DFT results

When Rh₂GaFeO₆ (Pc, #7) is calculated with r2SCAN+U, the unit cell volume (Z = 2) is 205.4 Å³ and the volume per atom is 10.27 Å³.
When Cu5AuAgIn5 (Cm) is calculated with DFT-PBEsol, the conventional cell volume is 434.6 Å³ and the number of formula units Z is 2.
When Cs2AgScCl6 (P4/mmm) is calculated with DFT (LDA), the conventional cell volume (Z = 1) is 266.0 Å³ and the volume per atom is 26.60 Å³.
When Sn₂CGe (P3m1, #156) is calculated with DFT-PBE, the volume of the conventional unit cell is 90.78 Å³ and the number of atoms in the cell is 4.
When Fe₇Mn (I4/mmm, #139) is calculated with DFT (r2SCAN) (remark: doubtful), the unit cell volume (Z = 2) is 194.8 Å³ and the volume per atom is 12.17 Å³.
When AuReTaTi (P4/nmm, #129) is calculated with DFT-PBEsol, the unit cell volume (8 atoms) is 129.4 Å³.
When Cu₃MnO₄ (Fmmm, #69) is calculated with SevenNet-l3i5 (machine-learned potential), the volume of the conventional unit cell is 371.9 Å³ and the number of formula units Z is 4.
We ran DFT (r2SCAN) on SnFBr (P4/nmm, #129) and found that its cell volume (6 atoms) is 131.8 Å³ and its volume per atom is 21.97 Å³.
When Sn2SSe (R-3m) is calculated with DFT-PBE, the cell volume V (hexagonal axes) is 314.9 Å³ and the number of formula units Z is 3.
We ran DFT-PBE on MgLi₂GeS₄ (Pmn2₁, #31) and found that its unit cell volume is 339.7 Å³ and its number of atoms in the cell is 16.
When Ga₅P₂AsSb₂ (I4̄m2, #119) is calculated with DFT (r2SCAN), the conventional cell volume is 479.9 Å³, the number of formula units Z is 2 and the volume per atom is 23.99 Å³.
We ran DFT-PBE on La₂MgP₂Te (P6̄m2, #187) and found that its unit cell volume is 206.5 Å³, its number of atoms in the cell is 6 and its volume per atom is 34.42 Å³.
When perovskite MgGeO3 (Pnma) is calculated with hybrid DFT (HSE06), the volume of the unit cell is 182.4 Å³ and the number of atoms in the cell is 20.
We ran DFT (r2SCAN) on AgTi₃ (Pm3̄m, #221) and found that its unit-cell volume is 67.86 Å³, its number of atoms in the cell is 4 and its volume per atom is 16.96 Å³.
We ran r2SCAN+U on Cu2NiO4 (C2/c) and found that its unit cell volume is 271.3 Å³, its number of formula units Z is 4 and its volume per atom is 9.690 Å³.
When AlZn₃ScO₆ (R3m, #160) is calculated with PET-MAD-S 1.6+D3(BJ) (machine-learned potential), the unit cell volume (hexagonal axes) is 365.0 Å³, the number of atoms in the cell is 33 and the volume per atom is 11.06 Å³.
When Al3SeS (P2/m) is calculated with DFT-PBEsol, the unit cell volume (Z = 2) is 192.5 Å³.
When Ge₂TeS₂Se (Cm, #8) is calculated with vdW-DF3-opt1, the volume of the conventional unit cell is 342.2 Å³ and the number of formula units Z is 2.
When PtMn₃ (P6₃/mmc, #194) is calculated with DFT (r2SCAN), the cell volume (8 atoms) is 116.4 Å³ and the volume per atom is 14.55 Å³.
When PbRhSc₃Y₃Si (P6̄, #174) is calculated with DFT-PBEsol, the volume of the unit cell is 208.2 Å³ and the number of formula units Z is 1.
When InNi₃Ag₂ (R3̄m, #166) is calculated with DFT (LDA), the unit cell volume (hexagonal axes) is 248.8 Å³ and the number of formula units Z is 3.
When PbSiBiSb (R3m, #160) is calculated with rev-vdW-DF2, the conventional cell volume (hexagonal axes) is 377.3 Å³ and the number of formula units Z is 3.
We ran DFT-PBEsol on GaScN₂ (P3m1, #156) and found that its unit-cell volume is 51.01 Å³ and its number of formula units Z is 1.
When ZnO₂ (zinc dioxide) (Pa3̄, #205) is calculated with r2SCAN50, the unit cell volume (12 atoms) is 111.5 Å³ and the volume per atom is 9.290 Å³.
We ran DFT (r2SCAN) on Ca3Bi2Al2O3 (R32) and found that its volume of the unit cell (hexagonal axes, Z = 3) is 662.7 Å³.
We ran DFT (r2SCAN) on Ir₄MgY (F4̄3m, #216) and found that its cell volume V is 410.9 Å³ and its number of formula units Z is 4.
When spinel ZnGa2O4 (Fd-3m) is calculated with r2SCAN+D3(BJ), the cell volume V (Z = 8) is 572.9 Å³.
When Cs4TiGeCl12 (R-3m) is calculated with DFT (r2SCAN), the unit cell volume (hexagonal axes) is 1658 Å³ and the number of atoms in the cell is 54.
We ran r2SCAN+rVV10 on Bi₂NiNb₆ (P6̄2m, #189) and found that its cell volume V (9 atoms) is 170.2 Å³ and its volume per atom is 18.91 Å³.
We ran PET-OMat-S (machine-learned potential) on Zn₂SiS₄ (Fd3̄m, #227) and found that its unit cell volume (Z = 8) is 1022 Å³.
We ran HISS on V (Pm-3n) and found that its volume of the conventional unit cell is 104.6 Å³ and its number of atoms in the cell is 8.
We ran DFT-PBE on ordered Zr₀.₂₅Ti₁.₇₅N (Amm2, #38) and found that its unit-cell volume is 309.4 Å³ and its number of atoms in the cell is 24.